DFT results

YAg2Cs3F9 [P-3m1] by r²SCAN => g(EF) 0.21 per eV per atom
TiCrPt6 [P4/mmm] by r²SCAN => g(EF) 0.83 per eV per atom
Ag2MgAlS4 [I-4] by r²SCAN => g(EF) 0.54 per eV per atom
YSc5Ir6 [Cmmm] by r²SCAN => g(EF) 0.27 per eV per atom
BaSrPdIn [R3m] by r2SCAN+rVV10 => g(EF) 0.81 per eV per atom
Al2Rh2La [I4/mmm] by r²SCAN => g(EF) 0.45 per eV per atom
Ga2ZnY2 [P4/mbm] by r²SCAN => g(EF) 0.42 per eV per atom
AuTa2 [I4/mmm] by r²SCAN => g(EF) 0.54 per eV per atom
ZnCo5Ti4 [P4/mmm] by r²SCAN => g(EF) 0.48 per eV per atom
Sc2Ac2Ge2C [I4/mmm] by r²SCAN => g(EF) 0.072 per eV per atom
GdPt2In [P63/mmc] by r²SCAN => g(EF) 0.48 per eV per atom
GaInNi2 [P6_3/mmc] by r²SCAN => g(EF) 0.43 per eV per atom
U3InLi3Se8 [R-3m] by r²SCAN => g(EF) 0.24 per eV per atom
Co8RhSe8 [Fm-3m] by r²SCAN => g(EF) 0.45 per eV per atom
Hf6MoFe5 [Cmmm] by r²SCAN => g(EF) 0.60 per eV per atom
Al2Pt3Ni3 [Pmmm] by r²SCAN => g(EF) 0.44 per eV per atom
Ag4GaAl [P-1] by r²SCAN => g(EF) 0.25 per eV per atom
Ga3Fe3Mn2 [Pmmm] by r²SCAN => g(EF) 0.51 per eV per atom
AlGaMn2 [Pmmm] by r²SCAN => g(EF) 0.33 per eV per atom
KZn2Ge2 [I4/mmm] by r²SCAN => g(EF) 0.23 per eV per atom
La4TeS3 [P6_3/mmc] by r2SCAN+rVV10 => g(EF) 0.35 per eV per atom
Nb3Mn8Zn [Cm] by r²SCAN => g(EF) 0.72 per eV per atom
HfInTe2 [R3m] by r2SCAN+rVV10 => g(EF) 0.45 per eV per atom
Zn3Cu5 [Cmmm] by r²SCAN => g(EF) 0.27 per eV per atom